Calculated properties

| Crystal | Space group | System | Method | Result |
|---|---|---|---|---|
| orthorhombic LiHSeO₃ | No. 19 | calculated at 300 K | DFT (r2SCAN) | isochoric heat capacity per unit volume 2.18 MJ/(m³ K) |
| gunningite (ZnSO₄·H₂O) | - | calculated at 300 K | DFT (r2SCAN) | isochoric heat capacity per unit volume 2.41 MJ/(m³ K) |
| orthorhombic Ca₄(CN₂)N₂ | No. 62 | calculated at 300 K | DFT (r2SCAN) | isochoric heat capacity per unit volume 2.07 MJ/(m³ K) |
| PdSO3 | P21/m | at 600 K | r2SCAN+rVV10 | isochoric heat capacity per unit volume 2.61 MJ/(m³ K) |
| CuV2O6 | C2/c | at 300 K | DFT (r2SCAN) | isochoric heat capacity per unit volume 2.33 MJ/(m³ K) |
| tetragonal Ca₂VO₄ | No. 122 | calculated at 300 K | r2SCAN+U | isochoric heat capacity per unit volume 2.18 MJ/(m³ K) |
| tetragonal Sr₂GaTaO₆ | No. 87 | calculated at 300 K | DFT (r2SCAN) | isochoric heat capacity per unit volume 2.71 MJ/(m³ K); cubic force at classical thermal amplitudes (% of harmonic) 13 |